Calculated properties

The (101) facet of Pd₂Be (space group I4/mmm, No. 139) (Pd-terminated, with Be beneath) was studied in DFT-r2SCAN, where its work function Φ equals 4.39 eV.

The (111) facet of RuRhZnSn (space group F4̄3m, No. 216) (Zn-terminated, with Ru beneath) was studied in DFT-r2SCAN, where its work function Φ equals 4.50 eV.

Within DFT-PBEsol, the (100) facet of Co₃NiSiGe (space group Pmn2₁, No. 31) (thickness t = 3.7 Å) is found to have a work function Φ of 4.78 eV.

The (101̄0) facet of Ba₉Sn₃N₂ (space group P3̄m1, No. 164) (terminated by 2 Ba, with SnN beneath) was studied in DFT-r2SCAN, where its work function Φ equals 2.16 eV.

The (001) facet of Ta₂Nb₃C₄ (space group C2/m, No. 12) was studied in DFT-r2SCAN, where its work function Φ equals 3.63 eV.

Within DFT-r2SCAN, the (311) facet of MgCu2-type YNi₂ (Ni-terminated, with Y beneath) is found to have a work function Φ of 3.59 eV.

Within DFT-r2SCAN, the (110) facet of V₂MoCr (space group P4/mmm, No. 123) (thickness t = 6.3 Å) is found to have a work function Φ of 4.77 eV.

Within DFT-r2SCAN, the (001) facet of Ta₄GeB (space group P4/mcc, No. 124) is found to have a work function Φ of 4.79 eV.

Within DFT-PBEsol, the (010) facet of BaPtAuBiSb (space group P2₁/m, No. 11) (thickness t = 9.6 Å) is found to have a work function Φ of 3.73 eV.

Within DFT-r2SCAN, the (111) facet of Nb₂Co₂₁B₆ (space group Fm3̄m, No. 225) (terminated by 3 Co, with 3 Co and 3 B beneath) is found to have a work function Φ of 4.48 eV.

The (111) facet of TaMnFeAl (space group F4̄3m, No. 216) (Mn-terminated, with Al beneath) was studied in DFT-r2SCAN, where its work function Φ equals 3.19 eV.

The (100) facet of Y₂Ag₂Sn (space group P4/mbm, No. 127) (thickness t = 15.2 Å) was studied in MS0, where its work function Φ equals 3.13 eV.

Within DFT-r2SCAN, the (110) facet of V₆SiSb (space group Pm3̄, No. 200) (SiSb-terminated, with V beneath) is found to have a work function Φ of 4.65 eV.

The (001) facet of CoNi (space group I4₁/amd, No. 141) was studied in DFT-r2SCAN, where its work function Φ equals 4.63 eV.

Within DFT-r2SCAN, the (010) facet of HoWB₄ (space group Pbam, No. 55) (B-terminated, with B and Ho beneath) is found to have a work function Φ of 4.42 eV.

The (100) facet of Zr₄CoPd (space group P4/mcc, No. 124) (nonmagnetic calculation) was studied in DFT-r2SCAN, where its work function Φ equals 3.67 eV.